formula & space group & case & theory & result & observed \\
\hline
MnV$_{11}$N$_{6}$H$_{2}$ & Pm & - & r²SCAN+DMFT at 600 K, paramagnetic & local magnetic moment at long times in dynamical mean-field theory 1.47 μB; gap in the paramagnetic DMFT spectral function 0.0 eV & - \\
orthorhombic PdSe$_{2}$ & - & on the r2SCAN+rVV10 structure & HLE17 & calculated band gap 0.00 eV & band gap = 0.4 eV (orthorhombic, polycrystal, thermal gap, p-type) \\